Calculated properties

According to r2SCAN meta-GGA, La2Rh4Ga3Sn in No. 115 has an interband ε2 (3 eV) of 13 and an interband ε2 (5 eV) of 6.2.
At the r2SCAN meta-GGA level, CaLaNiRh in No. 38 shows an interband ε2 (3 eV) of 14 and an interband ε2 (5 eV) of 4.5.
According to r2SCAN meta-GGA, Nb5Ir4Ga in No. 123 has an interband ε2 (3 eV) of 24 and an interband ε2 (5 eV) of 14.
At the r2SCAN meta-GGA level, BaCuAl in P213 shows an interband ε2 (3 eV) of 8.5 and an interband ε2 (5 eV) of 2.6.
At the r2SCAN meta-GGA level, Ni4Rh5 in No. 139 shows an interband ε2 (3 eV) of 14 and an interband ε2 (5 eV) of 5.1.
According to r2SCAN meta-GGA, Ti3Ir5 in No. 65 has an interband ε2 (0.5 eV) of 41, an interband ε2 (0.75 eV) of 29, an interband ε2 (1 eV) of 34, an interband ε2 (1.25 eV) of 37, an interband ε2 (1.5 eV) of 32 and an interband ε2 (2 eV) of 31.
At the r2SCAN meta-GGA level, TiNb2 in No. 12 shows an interband ε2 (0.5 eV) of 163, an interband ε2 (0.75 eV) of 88, an interband ε2 (1 eV) of 50, an interband ε2 (1.25 eV) of 36, an interband ε2 (1.5 eV) of 28 and an interband ε2 (2 eV) of 21.
According to r2SCAN meta-GGA, CaRuRhSi2 in No. 119 has an interband ε2 (0.5 eV) of 26, an interband ε2 (0.75 eV) of 19, an interband ε2 (1 eV) of 16, an interband ε2 (1.25 eV) of 18, an interband ε2 (1.5 eV) of 18 and an interband ε2 (2 eV) of 18.
At the r2SCAN meta-GGA level, La6Mg23P in No. 225 shows an interband ε2 (0.5 eV) of 67, an interband ε2 (0.75 eV) of 74, an interband ε2 (1 eV) of 52, an interband ε2 (1.25 eV) of 39, an interband ε2 (1.5 eV) of 34 and an interband ε2 (2 eV) of 18.
According to r2SCAN+rVV10, InRh4Te8 in No. 216 has an interband ε2 (3 eV) of 10 and an interband ε2 (5 eV) of 6.6.
According to r2SCAN meta-GGA, MgHfIrPd in No. 216 has an interband ε2 (0.5 eV) of 48, an interband ε2 (0.75 eV) of 48, an interband ε2 (1 eV) of 37, an interband ε2 (1.25 eV) of 26, an interband ε2 (1.5 eV) of 12 and an interband ε2 (2 eV) of 7.6.
According to r2SCAN meta-GGA, NbMnFeSn in No. 216 has an interband ε2 (3 eV) of 21 and an interband ε2 (5 eV) of 11.
At the r2SCAN+rVV10 level, La4GeBiS2 in No. 10 shows an interband ε2 (0.5 eV) of 2.2, an interband ε2 (0.75 eV) of 2.6, an interband ε2 (1 eV) of 5.6, an interband ε2 (1.25 eV) of 8.5, an interband ε2 (1.5 eV) of 9.8 and an interband ε2 (2 eV) of 6.7.
At the r2SCAN meta-GGA level, La2Zn6In in No. 164 shows an interband ε2 (0.5 eV) of 106, an interband ε2 (0.75 eV) of 57, an interband ε2 (1 eV) of 35, an interband ε2 (1.25 eV) of 36, an interband ε2 (1.5 eV) of 32 and an interband ε2 (2 eV) of 21.
At the r2SCAN meta-GGA level, MnCoSb in No. 129 shows an interband ε2 (3 eV) of 14 and an interband ε2 (5 eV) of 9.3.
According to r2SCAN meta-GGA, Zr2RuPd in No. 123 has an interband ε2 (3 eV) of 11 and an interband ε2 (5 eV) of 11.
At the r2SCAN meta-GGA level, B2 YbTl shows an interband ε2 (0.5 eV) of 58, an interband ε2 (0.75 eV) of 59, an interband ε2 (1 eV) of 41, an interband ε2 (1.25 eV) of 21, an interband ε2 (1.5 eV) of 17 and an interband ε2 (2 eV) of 18.
According to r2SCAN meta-GGA, CaIr12B6 in No. 166 has an interband ε2 (3 eV) of 18 and an interband ε2 (5 eV) of 9.1.
At the r2SCAN meta-GGA level, Ti2Ni3Sn2 in No. 160 shows an interband ε2 (0.5 eV) of 40, an interband ε2 (0.75 eV) of 32, an interband ε2 (1 eV) of 20, an interband ε2 (1.25 eV) of 18, an interband ε2 (1.5 eV) of 24 and an interband ε2 (2 eV) of 15.
At the r2SCAN meta-GGA level, Ni2PtCu5 in No. 139 shows an interband ε2 (0.5 eV) of 114, an interband ε2 (0.75 eV) of 58, an interband ε2 (1 eV) of 35, an interband ε2 (1.25 eV) of 30, an interband ε2 (1.5 eV) of 26 and an interband ε2 (2 eV) of 17.
According to r2SCAN meta-GGA, Sr2PdAuAs2 in P-6m2 has an interband ε2 (0.5 eV) of 0.15, an interband ε2 (0.75 eV) of 11, an interband ε2 (1 eV) of 16, an interband ε2 (1.25 eV) of 8.4, an interband ε2 (1.5 eV) of 5.0 and an interband ε2 (2 eV) of 7.1.
According to r2SCAN+rVV10, Y2Sb in I4/mmm has an interband ε2 (0.5 eV) of 30, an interband ε2 (0.75 eV) of 21, an interband ε2 (1 eV) of 20, an interband ε2 (1.25 eV) of 14, an interband ε2 (1.5 eV) of 12 and an interband ε2 (2 eV) of 9.0.
According to r2SCAN meta-GGA, DyPtBi in F-43m has an interband ε2 (0.5 eV) of 12, an interband ε2 (0.75 eV) of 11, an interband ε2 (1 eV) of 10, an interband ε2 (1.25 eV) of 10, an interband ε2 (1.5 eV) of 11 and an interband ε2 (2 eV) of 20.
According to r2SCAN meta-GGA, La6AlSi2 in No. 71 has an interband ε2 (3 eV) of 11 and an interband ε2 (5 eV) of 6.1.
At the r2SCAN meta-GGA level, WMo2 in No. 69 shows an interband ε2 (3 eV) of 24 and an interband ε2 (5 eV) of 26.
According to r2SCAN meta-GGA, Mg2Cu2AgZn5 in No. 127 has an interband ε2 (3 eV) of 7.1 and an interband ε2 (5 eV) of 3.1.
According to r2SCAN meta-GGA, Au6InSn in No. 139 has an interband ε2 (0.5 eV) of 93, an interband ε2 (0.75 eV) of 32, an interband ε2 (1 eV) of 23, an interband ε2 (1.25 eV) of 23, an interband ε2 (1.5 eV) of 31 and an interband ε2 (2 eV) of 15.
According to r2SCAN meta-GGA, Fe6Ge2N in No. 123 has an interband ε2 (0.5 eV) of 56, an interband ε2 (0.75 eV) of 51, an interband ε2 (1 eV) of 36, an interband ε2 (1.25 eV) of 34, an interband ε2 (1.5 eV) of 32 and an interband ε2 (2 eV) of 23.
According to r2SCAN meta-GGA, Cu3TiS4 in No. 215 has an interband ε2 (0.5 eV) of 14, an interband ε2 (0.75 eV) of 14, an interband ε2 (1 eV) of 5.9, an interband ε2 (1.25 eV) of 4.1, an interband ε2 (1.5 eV) of 2.4 and an interband ε2 (2 eV) of 11.
According to r2SCAN meta-GGA, CuZnP in No. 156 has an interband ε2 (0.5 eV) of 14, an interband ε2 (0.75 eV) of 1.4, an interband ε2 (1 eV) of 0.37, an interband ε2 (1.25 eV) of 1.6, an interband ε2 (1.5 eV) of 5.6 and an interband ε2 (2 eV) of 14.
According to r2SCAN meta-GGA, Pd5InAl2 in I4/mmm has an interband ε2 (0.5 eV) of 51, an interband ε2 (0.75 eV) of 27, an interband ε2 (1 eV) of 27, an interband ε2 (1.25 eV) of 21, an interband ε2 (1.5 eV) of 17 and an interband ε2 (2 eV) of 13.
At the r2SCAN meta-GGA level, Rh2ZnAl in No. 51 shows an interband ε2 (3 eV) of 12 and an interband ε2 (5 eV) of 4.1.